DFT results

GeSb2Te (No. 160), temperature: 600, bands: hse06, carriers: electrons, doping: 19 | AMSET without the carriers' screening of phonons (r2SCAN's bands fitted to HSE06's, with spin-orbit coupling) | fraction of electron scattering due to polar phonons in the pure crystal at 600 K 55 % | intrinsic electron–polar-phonon scattering rate at 600 K 16.0 per ps | σ (AMSET, n_e = 10¹⁹ cm⁻³, T = 600 K) 849 S/cm | n-type Seebeck coefficient S (10¹⁹ cm⁻³, 600 K, AMSET) -156 uV/K